With DFT-r2SCAN, we obtain for Mg3PtZn3Ge2 in P-62m a unit cell volume of 154.6 Å³, a number of formula units Z of 1 and a volume per atom of 17.17 Å³.
Calculations on CsK₂CrO₃ in No. 63 with PBE+U yield a unit cell volume of 574.3 Å³ and a number of atoms in the cell of 28.
Calculations on ordered ZnSb₁.₅As₀.₅ in No. 76 with DFT-r2SCAN yield a unit cell volume of 699.6 Å³, a number of atoms in the cell of 24 and a volume per atom of 29.15 Å³.
Calculations on Ba₂ZnAs₂ in No. 72 with DFT-HSE06 yield a unit cell volume (20 atoms) of 615.4 Å³.